DFT results

According to DFT-r2SCAN, Cr5Te4Se4 in C2/m has a nearest neighbours (Cr–Se) of 2.46 Å and a nearest neighbours (Cr–Te) of 2.71 Å.
At the DFT-r2SCAN level, monoclinic GaGe11La2Mn12 in Cm shows a nearest neighbours (Ga–Ge) of 2.43 Å, a nearest neighbours (Ge–Ge) of 2.44 Å, a nearest neighbours (Mn–Ge) of 2.56 Å and a nearest neighbours (La–Ge) of 2.88 Å.
According to r²SCAN+rVV10, monoclinic CdLiSe3Tl in Cm has a nearest neighbours (Li–Se) of 2.48 Å, a nearest neighbours (Cd–Se) of 2.61 Å and a nearest neighbours (Tl–Se) of 2.61 Å.
At the DFT-r2SCAN level, cubic BFe6Zn2 in Fm-3m shows a nearest neighbours (Fe–B) of 1.98 Å and a nearest neighbours (Fe–Zn) of 2.65 Å.
At the r²SCAN+rVV10 level, tetragonal InSe2Sr in P4/mmm shows a nearest neighbours (In–Se) of 3.03 Å and a nearest neighbours (Sr–Se) of 3.03 Å.
At the DFT-r2SCAN level, KC2O2N5 in P-1 shows a nearest neighbours (O–N) of 1.22 Å, a nearest neighbours (C–N) of 1.32 Å, a nearest neighbours (N–N) of 1.32 Å and a nearest neighbours (K–O) of 2.69 Å.
At the DFT-r2SCAN level, monoclinic Ca2Ga3Zn2 in C2/m shows a nearest neighbours (Ga–Ga) of 2.58 Å, a nearest neighbours (Zn–Ga) of 2.61 Å and a nearest neighbours (Ca–Ga) of 3.02 Å.
According to DFT-r2SCAN, cubic Ag3Ge3P6Sn2 in I-43m has a nearest neighbours (Ge–P) of 2.34 Å, a nearest neighbours (Ag–P) of 2.60 Å and a nearest neighbours (Sn–P) of 2.62 Å.